When Mg$_{8}$Ag$_{6}$AlIn in No. 139 is calculated with DFT-HSE06, the unit-cell volume is 612.8 Å³ and the number of formula units Z is 2.